Calculated properties

In experiments on AlPO4 (berlinite, P3121), the bulk modulus is 29.3 GPa (298 K, adiabatic, constant electric field).
Q: What does r2SCAN give for AlPO₄ (P4̄m2)?
A: The K0 is 127 GPa.

Q: What does r2SCAN give for Y₃MgPd₁₂ (P4/mmm)?
A: The per-atom electron population of the occupied Y(4d) states is 2.0, the occupied Y 4d band center relative to the Fermi level is -2.79 eV, the per-atom electron population of the occupied Pd(4d) states is 9.4 and the occupied Pd 4d band center relative to the Fermi level is -2.55 eV.

Q: What does r2SCAN give for Li2(OH)Cl (Pnma)?
A: The DOS effective mass md* of the conduction band is 0.58 m0, the electron effective density of states (Nc) at 300 K is 1.1e+19 cm⁻³, the energy of the next conduction band above the lowest one is 1.04 eV, the hole effective mass mp* is 6.0 m0, the hole density-of-states effective mass is 13 m0 and the effective density of states for holes at T = 300 K is 1.1e+21 cm⁻³.

Task: estimate the r2SCAN result for Rb₂AgCdF₆ (I4/mmm).
Answer: ab-plane effective electron mass 2.0 m0

Q: What does r2SCAN+rVV10 give for the cubic TaN (100)/BaMg₂Sb₂ (101̄1) interface?
A: The shortest interfacial contact distance is 2.19 Å and the interface dipole potential step ΔV is 0.34 eV.

Q: What does r2SCAN give for Ca₃Pd₂Ge₄ (C2/m)?
A: The mean Bader effective charge QB of Ca is 1.39 e, the mean Bader effective charge QB of Pd is -0.86 e and the mean Bader effective charge QB of Ge is -0.62 e.

Task: estimate the HSE06 result for CdZnSiO₄ (Pnma).
Answer: calculated minimum direct energy gap 4.03 eV

Q: What does r2SCAN give for Y₂CuAuO₄ (P6̄m2)?
A: The K0 is 126 GPa.

Task: estimate the r2SCAN+rVV10 result for C₁₃H₁₄Cl₂N₄OZn (P2/c).
Answer: per-atom electron population of the occupied N(2p) states 3.7, DOS-weighted average of E − E_VBM over occupied N 2p states -4.62 eV, per-atom electron population of the occupied H(1s) states 0.7, DOS-weighted average of E − E_VBM over occupied H 1s states -5.75 eV, per-atom electron population of the occupied Cl(3p) states 5.7 and DOS-weighted average of E − E_VBM over occupied Cl 3p states -1.01 eV

Task: estimate the r2SCAN+U result for RbFeCl₃·2H₂O (Pcca).
Answer: energy above the convex hull 0.0 meV/atom and mass density 2.70 g/cm3

Task: estimate the r2SCAN result for Y4Al2O9 (P21/c) (at 600 K).
Answer: lattice thermal conductivity along the a axis 2.2 W/(m·K), lattice thermal conductivity along the b axis 2.0 W/(m·K) and lattice thermal conductivity κl in the c direction 1.8 W/(m·K)

Task: estimate the r2SCAN result for La₂CrN₄ (Pnma).
Answer: principal component of the electric field gradient at the chromium site 2.42 ×10²¹ V/m², EFG asymmetry (Cr) 0.93, magnitude of e²qQ/h at the Cr site 8.77 MHz and highest zero-field quadrupole resonance frequency of the Cr nuclei 4.98 MHz

Q: What does HSE06 give for a Pr-on-Cs antisite in CsPrS₂ (R3̄m) (remark: further charges may be stable; 4f levels left out)?
A: The (+2/+1) thermodynamic transition level above the valence band edge is 2.68 eV and the (+2/+1) thermodynamic transition level below the conduction band edge is 0.33 eV.

Task: estimate the r2SCAN with spin–orbit coupling result for mobile electrons in Sb₃AsTe₆ (P2₁/m) (remark: The undoped crystal's own electrons and holes change the coefficient by 10 μV/K or more up to 10¹⁸ per cm³ at 300 K, up to 10¹⁹ at 600 K and up to 10²⁰ at 900 K, and the second set's often at heavier doping and lower temperature too. Those values hang on the gap, and on giving electrons and holes the same relaxation time. r2SCAN usually makes a gap too narrow. HSE06 gives these bands a gap of 0.28 eV).
Answer: thermoelectric power at 300 K and a carrier density of 1e+18 cm⁻³ -195 μV K⁻¹, thermoelectric power at 300 K and a carrier density of 1e+19 cm⁻³ -160 μV K⁻¹, thermoelectric power at 300 K and a carrier density of 1e+20 cm⁻³ -53 μV K⁻¹ and thermoelectric power at 300 K and a carrier density of 1e+21 cm⁻³ -18 μV K⁻¹

Q: What does r2SCAN+rVV10 give for amorphous Nb₂O₅-Ta₂O₅-TiO₂ (molar ratio 61.1:15.9:23) (remark: a learned potential made the glass; the cells have voids)?
A: The Cahill–Pohl κ_min at 300 K is 0.80 W/(m·K), the Cahill minimum lattice thermal conductivity κ_min at high temperature is 0.87 W/(m·K), the longitudinal elastic wave speed is 4.35 km s⁻¹ and the vT is 2.44 km s⁻¹.

Task: estimate the PBEsol result for InGa₂Al₃P₆ (P4̄m2) (pressure: 1 GPa).
Answer: lowest optical phonon frequency at Γ (imaginary shown as negative) 59.35 cm⁻¹, mean phonon thermal conductivity κph at a temperature of 300 K 28.55 W/(m·K), lattice thermal conductivity perpendicular to the c axis at 300 K 33.55 W/(m·K), lattice thermal conductivity κL along c at 300 K 18.55 W/(m·K) and isotropic average of the lattice thermal conductivity tensor at 300 K in the absence of isotopic disorder 28.88 W/(m·K)

Q: What does r2SCAN give for CaC2O2N2 (R3c) (at 300 K)?
A: The ω at 50% κph accumulation is 81 cm⁻¹ and the ω at 90% κph accumulation is 321 cm⁻¹.

Task: estimate the r2SCAN result for Sc₃Ir₂In₃ (P6̄2m).
Answer: free-carrier plasma frequency 4.69 eV, root mean square (RMS) electron velocity on the Fermi surface 5.32 ×10⁵ m/s, ρ0λ product 12.6 ×10⁻¹⁶ Ω m², smallest intraband plasma frequency 4.09 eV, ωp,max 5.70 eV and resistivity × MFP along the best axis 9.36 ×10⁻¹⁶ Ω m²

Task: estimate the PBEsol result for rock-salt GaN (biaxially strained by -2% in the (111) plane).
Answer: lowest optical phonon frequency at Γ (imaginary shown as negative) 280.7 cm⁻¹

Task: estimate the PBEsol result for ZrTi2GeO8 (Cmm2).
Answer: volume per atom 10.7 Å³ per atom

Task: estimate the WC result for PdGa (Pm-3m).
Answer: density of states N(E) averaged over approximately EF ± 0.2 eV 0.333 states/eV per atom and mean Fermi velocity ⟨vF⟩ 8.833 10⁵ m/s

Task: estimate the r2SCAN result for CaZn3Sn4O12 (Im-3).
Answer: elastic constant C11 341 GPa, elastic constant C12 122 GPa and elastic constant C44 73.0 GPa

Task: estimate the r2SCAN with HSE06 band edges result for H vacancy in Sr2MgH6 (P-3m1).
Answer: PL FWHM (300 K, hole capture, initial charge 0) 0.69 eV

Task: estimate the r2SCAN result for the Sc-Y pair (Sc_Zr–Y_Zr) in baddeleyite (ZrO₂).
Answer: metastable (-1/-2) thermodynamic transition level above the valence band edge 0.22 eV